Computed values

Crystal, Space group, System, Theory, Electronic dielectric constant with a scissor shift to the HSE06 band gap, Static relative permittivity εr with the bandgap opened to match HSE06
Cu2HfTe4Zn, P-42m, carriers: holes, "PBEsol, with the gap widened to HSE06's", 7.8, 8.6
GaO3Si, P-31m, -, "PBEsol, with the gap widened to HSE06's", 3.2, 8.2